Simulation summary

| Crystal | Symmetry | Method | Result |
|---|---|---|---|
| orthorhombic Ga6CuPd5 | #65 | DFT (r2SCAN) | shortest Cu–Ga distance 2.63 Å; shortest Pd–Ga distance 2.64 Å |
| C10H8Br2CdCl2N2 | P21/c | r2SCAN+rVV10 | shortest H–C distance 1.08 Å; shortest N–C distance 1.34 Å; d_NN(C–C) 1.39 Å; shortest C–Br distance 1.89 Å; shortest N–Cd distance 2.36 Å; shortest H–Cl distance 2.63 Å |
| Sr4Au9Ga13 | P-6m2 | DFT (r2SCAN) | shortest Au–Ga distance 2.54 Å; shortest Sr–Au distance 3.26 Å |
| Ni4GaAl | C2/m | DFT (r2SCAN) | shortest Ni–Al distance 2.47 Å; shortest Ni–Ga distance 2.47 Å |
| monoclinic C6O3N6 | #4 | r2SCAN+rVV10 | shortest C–N distance 1.15 Å; shortest O–N distance 1.19 Å; shortest C–O distance 1.34 Å |
| tetragonal Cu2AgLaF8 | #82 | r2SCAN+U | shortest Cu–F distance 1.89 Å; shortest La–F distance 2.40 Å; shortest Ag–F distance 2.51 Å |
| Ba2SbO5 | Pnma | DFT (r2SCAN) | shortest Sb–O distance 1.94 Å; shortest Ba–O distance 2.68 Å |
| Ba2CoPtO6 | P-3m1 | r2SCAN+U | shortest Co–O distance 1.90 Å; shortest Pt–O distance 2.02 Å; shortest Ba–O distance 2.86 Å |